Calculated properties

Al2CuTc (No. 225) / r²SCAN / logarithmic average phonon frequency ω_log in r2SCAN 17.2 meV / λ_L (clean limit, r2SCAN) 45 nm / r2SCAN superconducting coherence length in the clean limit 2552 nm / λ_ep⟨(ħω)²⟩ with the r²SCAN functional 197 meV²
Zr6C5 (C2/m) / r²SCAN / logarithmic average phonon frequency ω_log in r2SCAN 40.0 meV / λ_ep⟨(ħω)²⟩ with the r²SCAN functional 662 meV²
GaHf4C2 (No. 194) / r²SCAN / logarithmic average phonon frequency ω_log in r2SCAN 15.9 meV / λ_ep⟨(ħω)²⟩ with the r²SCAN functional 262 meV²
RaAu (Cmcm) / r²SCAN / logarithmic average phonon frequency ω_log in r2SCAN 5.2 meV / λ × mean-squared phonon energy 13 meV²